First-principles data

## Cu2HgSnS4 (I-42m)
r²SCAN, harmonic results
highest phonon frequency calculated with r2SCAN: 351 cm^-1
ω$_{min}$ at cell-doubling q-points (r2SCAN, negative if imaginary): 32 cm^-1
upper bound over lower bound of the lowest forbidden phonon frequency range (DFT-r2SCAN, 1 if there is none): 1.54
1D u$_{rms}$(Sn) at 0 K (r2SCAN): 0.0386 angstrom
Sn phonon band center from r2SCAN: 139 cm^-1
tin mean force constant ⟨F⟩ calculated with r2SCAN: 199 N/m

## rhombohedral B$_{13}$C$_{2}$
r²SCAN results
S$_{11}$ + S$_{12}$ at 0 K: 1.64 1/TPa
0 K compliance matrix element S$_{13}$: -0.26 1/TPa
0 K compliance matrix element S$_{33}$: 2.27 1/TPa